Task: estimate the r²SCAN with HSE06 band edges result for a Si-on-As substitution in BiIr2Ti2As [Pm] (1a site at x = 0.99, y = 0, z = 0.51, growth conditions giving the lowest defect formation energy).
Answer: defect formation energy ΔH_D,q (q = 0, E_F = E_V) 0.53 eV and defect formation energy ΔH_D,q (q = -1, E_F = E_V) 0.55 eV

Task: estimate the r²SCAN result for Zn2AgMg4 [R-3m].
Answer: hyperbolic bandwidth 0.00 eV and mean ε2 over 800–2500 nm (interband only, no Drude term) 34